Pa2O4S in R-3m by r²SCAN shifted to the HSE06 gap -> refractive index at 589 nm (E ⊥ c) 3.17, refractive index along the c axis at 589 nm 3.16
CaBi4O8(10-1) slab in P-1 by r2SCAN meta-GGA -> γ_surf 0.01 J m⁻²
Ag3RuF7 in Cm by PBEsol+DMFT -> long-time d-shell moment in the paramagnet (maximum over sites) 0.925 μ_B, maximum instantaneous local moment of a d shell 1.296 μ_B, quasiparticle mass enhancement 1.101
Y2Ir3Ge in P6_3/mmc by r2SCAN meta-GGA -> density of states at the Fermi level with spin-orbit coupling 0.61 per eV per atom
Sr2IrPd3Sn4(001) slab in P-4m2, half a plane of Sr termination above Sn by r2SCAN meta-GGA -> electron work function 2.18 eV
Y2BiH3 in C2/m by r2SCAN meta-GGA -> Y–H nearest-neighbor distance 2.13 Å, minimum H–H interatomic distance 2.17 Å, Y–Bi nearest-neighbor distance 3.15 Å
SrIrZn in Imma by r2SCAN meta-GGA -> average net Bader charge per Sr atom 1.27 e, average net Bader charge per Ir atom -1.24 e, average net Bader charge per Zn atom -0.03 e
MgTiN2 in R-3m by DFT (PBEsol) -> net magnetization 0.00 μB per atom